Calculated properties

Calculations on BaCaO3Zn in Cmcm with r²SCAN yield a closest Zn–O contact distance of 1.92 Å, a closest Ca–O contact distance of 2.39 Å and a closest Ba–O contact distance of 2.79 Å. Calculations on N vacancy in Ca5Si2N6 in C2/m (site 4i at 0.36 0 0.07) with r2SCAN with HSE06 band edges (remark: further charges may be stable) yield an emission linewidth at 300 K for hole capture by the -1 charge state of 0.56 eV. Calculations on C2InV5 in Immm with r²SCAN yield a lowest E_f (antisite pair) of 2.60 eV. Calculations on C4H12Cl2CoN20 in P4nc with PET-OMat-S (machine-learned potential) (remark: without LO-TO splitting) yield a highest optical phonon frequency at Γ of 3511 cm^-1. With r2SCAN+rVV10, we obtain for Bi3Se4(0001) on cubic BN(110) a closest atomic contact across the interface of 3.23 Å and an interfacial dipole shift of 0.0456 eV. Calculations on LaIrGa4 in Cmcm with r²SCAN yield a spectral reflectance R(λ) at 450 nm of 57 %, a spectral reflectance R(λ) at 550 nm of 58 %, a spectral reflectance R(λ) at 633 nm of 62 % and a spectral reflectance R(λ) at 650 nm of 62 %. Calculations on Nb2O5 in P21/m (at 300 K) with r2SCAN+rVV10 yield a 3rd-order/2nd-order force ratio in percent for thermal displacements with classical statistics of 14, a percentage of the inverse lifetime of heat-carrying phonons due to four-phonon collisions of 7 and a 100 × κ_C/(κ_P + κ_C) of 6. Calculations on AcP10Si7 in P1 with r²SCAN yield a closest Si–P contact distance of 2.20 Å and a closest Ac–P contact distance of 3.34 Å. Calculations on tetragonal SrZrO3 in I4/mcm (at 3 GPa) with r²SCAN yield a harmonic mean of the directional hole effective masses of 2.529 m0. With r²SCAN, we obtain for Pd6SnTi3 in P-1 a Ti 3d partial density of states at the Fermi level per eV per Ti atom of 1.04, a Pd 4d partial density of states at the Fermi level per eV per Pd atom of 0.23, a Sn 5s partial density of states at the Fermi level per eV per Sn atom of 0.043 and a Sn 5p partial density of states at the Fermi level per eV per Sn atom of 0.42. With r²SCAN, we obtain for AuLa5 in Cm a La 5d partial density of states at the Fermi level per eV per La atom of 0.99, a La 4f partial density of states at the Fermi level per eV per La atom of 0.11 and an Au 5d partial density of states at the Fermi level per eV per Au atom of 0.088. With r²SCAN, we obtain for CoCuGe2La in I-4m2 a shear modulus G of 66.3 GPa, a Young's modulus of elasticity of 164 GPa, a negative ratio of transverse to axial strain of 0.23, a ρ of 7.54 g/cm³, a B of 103 GPa and a universal elastic anisotropy index of 0.31.